Calculated properties

We ran DFT-PBEsol on Ge3Sn3Si2 (Cm) (+1% isotropic strain within the (001) plane) and found that its energy relative to the unstrained cell is 1.510 meV/atom and its mean in-plane stress, positive in tension is 0.986 GPa.
When lithium barium orthosilicate (Li2BaSiO4) (I-42m) (-1% isotropic strain within the (100) plane) is calculated with r2SCAN+rVV10, the energy relative to the unstrained cell is 1.312 meV/atom and the mean in-plane stress, positive in tension is -1.511 GPa.